Crystal & Theory & Remark & Magnetic moment per formula unit [μB] \\
\hline
molysite (FeCl3) & LDA & not the ground state & 4.94 \\